YCrTaO6 [P-31c]
functional: r2SCAN+U
energy above the ground-state hull: 84 meV atom⁻¹
theoretical density: 6.35 g/cm3
SOC-corrected formation energy: -3.048 eV/atom

NaTlCO3 [C2/m]
functional: r²SCAN
energy above the ground-state hull: 21 meV atom⁻¹
E_coh: 4.75 eV/atom
theoretical density: 5.64 g/cm3
SOC-corrected formation energy: -1.505 eV/atom

GdI3·9H2O [Pmmn, No. 59]
functional: r2SCAN+rVV10
energy above the ground-state hull: 0.0 meV atom⁻¹
E_coh: 3.65 eV/atom
theoretical density: 2.97 g/cm3
SOC-corrected formation energy: -1.184 eV/atom

NiSc7Cl12 (nickel scandium chloride) [R-3, No. 148]
functional: r²SCAN
energy above the ground-state hull: 0.0 meV atom⁻¹
E_coh: 4.51 eV/atom
theoretical density: 2.88 g/cm3

Ba2BiFeS5 (barium bismuth iron sulfide) [Pnma, No. 62]
functional: r2SCAN+rVV10
energy above the ground-state hull: 0.0 meV atom⁻¹
E_coh: 4.49 eV/atom
theoretical density: 4.89 g/cm3
SOC-corrected formation energy: -1.420 eV/atom

C26H34N2O4 [P1, No. 1]
functional: r2SCAN+rVV10
energy above the ground-state hull: 193 meV atom⁻¹
E_coh: 4.70 eV/atom
theoretical density: 1.28 g/cm3

Cs2KGdAt6 [Fm-3m]
functional: r2SCAN+rVV10
energy above the ground-state hull: 59 meV atom⁻¹
theoretical density: 5.36 g/cm3
SOC-corrected formation energy: -1.309 eV/atom

RbGdHgTe3 [Cmcm]
functional: r2SCAN+rVV10
energy above the ground-state hull: 0.0 meV atom⁻¹
E_coh: 3.38 eV/atom
theoretical density: 6.50 g/cm3
SOC-corrected formation energy: -1.158 eV/atom

CuAs2O6 [C2/m, No. 12]
functional: r²SCAN
energy above the ground-state hull: 0.0 meV atom⁻¹
E_coh: 4.12 eV/atom
theoretical density: 5.75 g/cm3

NaThCoH6 (sodium thorium cobalt hydride) [F-43m, No. 216]
functional: r²SCAN
energy above the ground-state hull: 0.0 meV atom⁻¹
E_coh: 3.28 eV/atom
theoretical density: 6.26 g/cm3
SOC-corrected formation energy: -0.417 eV/atom

CaAgF5 (calcium silver fluoride) [P-1, No. 2]
functional: r²SCAN
energy above the ground-state hull: 77 meV atom⁻¹
E_coh: 3.77 eV/atom
theoretical density: 3.56 g/cm3

FeVP4O14 [P1, No. 1]
functional: r2SCAN+U
energy above the ground-state hull: 27 meV atom⁻¹
theoretical density: 2.95 g/cm3